crystal; space group; method; result
LiCdInS2; P3m1; r2SCAN meta-GGA; conventional cell volume (5 atoms) 117.0 Å³
LiBe3BO5; Pmn21; r2SCAN meta-GGA; unit-cell volume (Z = 8) 556.8 Å³